Calculated properties

We ran HSE06 on ZnMn2GaO6 (P1) and found that its calculated minimum direct band gap is 1.64 eV.

When Rb2KTl3Cl6 (C2/m) is calculated with HSE06, the calculated minimum direct band gap is 4.62 eV, the calculated band gap with SOC is 4.42 eV and the calculated minimum direct band gap with spin-orbit coupling is 4.44 eV.